First-principles data

formula & functional & work of separation [J/m²] & shortest distance across [Å] \\
\hline
cubic GaSb (111)A grown on rhombohedral GeSb2Te4 (0001) & r2SCAN+rVV10 & 0.45 & 2.89 \\